{"compound": "ScAl2GaN4", "space_group": "Pmm2", "system": "in the YAl2GaN4 lattice", "method": "PBEsol", "lowest zone-center optical phonon frequency (negative if imaginary) [1/cm]": 157.7, "average ε∞": 5.798, "zero-frequency electronic refractive index (directional average)": 2.408}
{"compound": "NiO2F", "space_group": "C222_1", "method": "vdW-DF-C09", "ΔHf [eV atom⁻¹]": -1.07}
{"compound": "La3Rh2Ge4", "space_group": "C2/m", "method": "r2SCAN", "C46 [GPa]": 4.1}
{"compound": "Ti3TaC", "space_group": "C2/m", "method": "r2SCAN", "C46 [GPa]": 4.7}
{"compound": "BaAg2InSe4", "space_group": "I-42m", "method": "r2SCAN+rVV10", "remark": "metallic, and in good metals electrons carry most of the heat", "Pugh's ratio B/G": 2.57, "P-wave velocity VP [km/s]": 3.47, "transverse sound velocity [km/s]": 1.76, "average sound velocity [km/s]": 1.97, "Debye temperature [K]": 196, "κph,min [W/m-K]": 0.43}
{"compound": "Na2CaMn3Si6O18", "space_group": "P1", "method": "r2SCAN+U", "calculated energy gap [eV]": 0.48}
{"compound": "Sn8Bi", "space_group": "I4/mmm", "method": "r2SCAN", "reflectivity for light of wavelength 450 nm [%]": 85, "reflectivity for light of wavelength 550 nm [%]": 83, "reflectivity for light of wavelength 633 nm [%]": 86, "reflectivity for light of wavelength 650 nm [%]": 86}
{"compound": "LaMg2NbN4", "space_group": "Pmn2_1", "system": "nitrogen vacancy, 4b position, fractional coordinates 0.22, 0.66, 0.61", "method": "r2SCAN with HSE06 band edges", "remark": "further charges may be stable", "(0/-) charge transition level above the VBM [eV]": 3.25, "(0/-) charge transition level below the CBM [eV]": 0.25}
{"compound": "Li2CdSiSe4", "space_group": "Pmn2_1", "method": "r2SCAN+rVV10", "volume [Å³/atom]": 23.7}
{"compound": "ZrTiNb2N4", "space_group": "P3m1", "system": "neutral titanium-on-zirconium antisite, 32-atom supercell", "method": "r2SCAN", "DOS near EF (about ±0.4 eV) [states/eV per atom]": 0.325}
{"compound": "Heusler MgNi2In", "system": "(110) face, 4.3 Å slab", "method": "LDA", "DOS near EF (about ±0.2 eV) [states/eV per atom]": 0.590}
{"compound": "SrLa2Pd4As4", "space_group": "Pmmm", "method": "r2SCAN", "imaginary part of the dielectric constant due to interband transitions at 3 eV": 13, "imaginary part of the dielectric constant due to interband transitions at 5 eV": 7.6}